crystal & symmetry & functional & formation energy [eV/atom] \\
\hline
Ti₃V₂Si₃ (titanium vanadium silicide) & P6₃/mcm & r²SCAN & -0.80 \\
RbTlTeBr₆ & F-43m & r2SCAN+rVV10 & -0.93 \\